r2SCAN+rVV10 run on La2AgScSe5 (Cmc21) finished: Se 4p PDOS per atom integrated over occupied states = 4.7, centre of gravity of the occupied Se 4p states with respect to the top of the valence band = -3.03 eV
DFT-r2SCAN run on orthorhombic Dy2RuB6 (Pbam, No. 55), 99Ru nuclear gamma resonance (NGR) spectrum finished: Ru Mössbauer shift δ (w.r.t. Ru metal) = -0.24 mm/s, Ru quadrupole coupling constant = -0.24 mm/s, zz component of the Ru electric-field-gradient tensor in its principal axis system = -3.14 ×10²¹ V/m², ηQ(Ru) = 0.23
DFT-r2SCAN run on tetragonal YPdGa2Al (I-4m2, No. 119) finished: ε2^inter(0.5 eV) = 31, ε2^inter(0.75 eV) = 31, ε2^inter(1 eV) = 35, ε2^inter(1.25 eV) = 30, ε2^inter(1.5 eV) = 19, ε2^inter(2 eV) = 14
DFT-r2SCAN run on monoclinic RbNa3Cu2P2 (Pm, No. 6) finished: zz component of the Rb electric-field-gradient tensor in its principal axis system = -4.17 ×10²¹ V/m², ηQ(Rb) = 0.23, absolute value of the nuclear quadrupole coupling constant of rubidium = 13.5 MHz, highest-frequency Rb NQR line = 6.80 MHz, zz component of the Cu electric-field-gradient tensor in its principal axis system = -9.91 ×10²¹ V/m², ηQ(Cu) = 0.18
derived from AMSET without the carriers' screening of phonons (r2SCAN's bands fitted to HSE06's, with spin-orbit coupling), and from the phonons' Boltzmann equation (r2SCAN) run on rhombohedral CdInPSe (R3m, No. 160) finished: peak p-type ZT at 600 K with the lattice thermal conductivity scaled from 300 K = 0.197
r2SCAN+U run on monoclinic BaNiAtO6 (C2, No. 5) finished: phonon cutoff frequency = 660 cm⁻¹, highest LO phonon frequency at Γ = 660 cm⁻¹, average phonon frequency = 337 cm⁻¹, Debye temperature from the mean phonon frequency = 646 K, largest phonon band gap = 43 cm⁻¹, energy of zero-point lattice vibrations = 62.7 meV/atom
HSE06 with r2SCAN's spin-orbit shift run on WTeSe on MoSeS finished: theoretical bandgap of MoSeS = 1.94 eV, theoretical bandgap of WTeSe = 1.49 eV
DFT-r2SCAN run on rhombohedral BaSrIrGa (R3m, No. 160) finished: density of states N(E) averaged over approximately EF ± 0.2 eV = 0.761 states/eV per atom, mean magnitude of the group velocity on the Fermi surface = 2.716 10⁵ m/s, direction-averaged Drude plasma frequency = 1.702 eV, in-plane Drude plasma frequency = 1.907 eV, (ρλ)_avg over directions = 52.72 10⁻¹⁶ Ω m², product of resistivity and electron mean free path in the ab plane = 44.37 10⁻¹⁶ Ω m²
DFT-r2SCAN run on RbBi3O4Cl2 (Amm2) finished: average net Bader charge per Rb atom = 0.84 e, average net Bader charge per Bi atom = 1.89 e, average net Bader charge per O atom = -1.23 e, average net Bader charge per Cl atom = -0.79 e
DFT-r2SCAN run on HgIn (I41md) finished: magnetic moment = 0.00 μB per atom
DFT-HSE06 run on monoclinic LaBi5O9 (Cm, No. 8) finished: theoretical smallest direct gap = 2.13 eV
HSE06 + SOC run on β-Si3N4 (P63/m), electrons finished: largest ratio of power factor to scattering time at room temperature with a thermopower of at least 100 μV/K in magnitude = 5.7 ×10¹⁰ W/(m K² s)
DFT-r2SCAN run on Heusler Ni2ZrGa finished: average Ni vibrational frequency ωav = 126 cm⁻¹, average Zr vibrational frequency ωav = 178 cm⁻¹, average Ga vibrational frequency ωav = 160 cm⁻¹
DFT-HSE06 run on monoclinic CsSi(P2O7)F (P21, No. 4) finished: optical permittivity ε_opt = 2.32, refractive index = 1.52, linear birefringence = 0.016, below-gap reflectance = 0.043, electronic polarizability αe = 12.7 Å³ per formula unit
DFT-r2SCAN run on monoclinic Sr2MgTeO6 (C2/m, No. 12) finished: calculated density = 5.67 g/cc, energy above the lowest-energy combination of other phases = -64 meV/atom, E_coh = 5.01 eV/atom
DFT-r2SCAN run on hexagonal Mg3Rh2IrIn3 (P-62m, No. 189) finished: average net Bader charge per Mg atom = 1.57 e, average net Bader charge per Rh atom = -1.29 e, average net Bader charge per Ir atom = -2.41 e, average net Bader charge per In atom = 0.09 e
r2SCAN+rVV10 run on ZnSb2O3Br2 (P-1) finished: theoretical smallest direct gap = 3.20 eV, theoretical band gap including spin-orbit coupling = 3.05 eV
r2SCAN+U run on MgV2(PO4)2(OH)2 (P-1) finished: effective mass of holes at an angle of 2° to [111] = 10 m₀
r2SCAN+rVV10 run on monoclinic C6H6CdN8O4(001) (C2/c, No. 15), O (out of CO2N2) termination above CON2 (out of CO2N2), H, CNH, NH, CdC2, NH, CNH, H and CO2N2, from the bulk band edges finished: surface electron affinity χ = 3.32 eV
DFT-r2SCAN run on Pd6P (P21/c) finished: CIE L* = 80, a* coordinate in CIELAB color space = 2, CIE b* = 3, chroma (C*ab) = 3
DFT-r2SCAN run on Ti4SnSe8 (R-3m) finished: zz component of the Sn electric-field-gradient tensor in its principal axis system = -3.27 ×10²¹ V/m², ηQ(Sn) = 0.00
DFT-r2SCAN run on hexagonal Zr6CrSb2 (P-62m, No. 189) finished: V/N = 21.9 Å³ per atom
DFT-HSE06 run on triclinic ordered NiBr0.5Cl1.5 (P1, No. 1), ordered P1 structure with 36% unlike-atom pairs (remark: doubtful: it includes the strain energy of another functional's geometry) finished: ΔE relative to the P1 ordered structure (50% unlike pairs) = -0.770 meV/atom
DFT-PBEsol run on orthorhombic TiIrGe(211) (Ima2, No. 46) finished: surface energy γ = 1.88 J/m²